{"compound": "SrAg4Sb2", "space_group": "R-3m", "method": "HSE06+SOC", "undoped a-axis Seebeck coefficient at 600 K [μV K⁻¹]": -2, "undoped a-axis Seebeck coefficient at 900 K [μV K⁻¹]": -1, "undoped thermopower at 300 K with ∇T along c [μV K⁻¹]": -43, "undoped thermopower at 600 K with ∇T along c [μV K⁻¹]": -80, "undoped thermopower at 900 K with ∇T along c [μV K⁻¹]": -107}
{"compound": "ZnPd2PtO6", "space_group": "Cmmm", "method": "r2SCAN+SOC", "remark": "The undoped crystal's own electrons and holes change the coefficient by 10 μV/K or more up to 10²⁰ per cm³ at 300 K, up to 10²¹ at 600 K and up to 10²¹ at 900 K, and the second set's often at heavier doping and lower temperature too. Those values hang on the overlap, and on giving electrons and holes the same relaxation time. r2SCAN can close a real gap", "300 K thermoelectric power (TEP) without doping [μV K⁻¹]": 77, "600 K thermoelectric power (TEP) without doping [μV K⁻¹]": 77, "900 K thermoelectric power (TEP) without doping [μV K⁻¹]": 69}
{"compound": "SrBiO3", "space_group": "R-3c", "method": "r2SCAN+SOC", "remark": "The undoped crystal's own electrons and holes change the coefficient by 10 μV/K or more up to 10²¹ per cm³ at 300 K, up to 10²¹ at 600 K and up to 10²¹ at 900 K, and the second set's often at heavier doping and lower temperature too. Those values hang on the overlap, and on giving electrons and holes the same relaxation time. r2SCAN can close a real gap. HSE06 gives these bands no gap", "undoped a-axis Seebeck coefficient at 300 K [μV K⁻¹]": 4, "undoped a-axis Seebeck coefficient at 600 K [μV K⁻¹]": 6, "undoped a-axis Seebeck coefficient at 900 K [μV K⁻¹]": 4, "undoped thermopower at 300 K with ∇T along c [μV K⁻¹]": 7, "undoped thermopower at 600 K with ∇T along c [μV K⁻¹]": 10, "undoped thermopower at 900 K with ∇T along c [μV K⁻¹]": 9}
{"compound": "HgCd2S3", "space_group": "Cmc21", "method": "HSE06+SOC", "900 K thermoelectric power (TEP) without doping [μV K⁻¹]": -656}